DFT results

| crystal | symmetry | method | result |
|---|---|---|---|
| V<sub>2</sub>WHfSi<sub>4</sub> | Pm | PET-OMat-S (machine-learned potential) | unit cell volume 116.4 Å³; number of formula units Z 1; volume per atom 14.56 Å³ |
| Rh<sub>2</sub>MgCaN<sub>2</sub> | P4/mmm | PET-OMAD-S (machine-learned potential) | unit cell volume (6 atoms) 82.70 Å³ |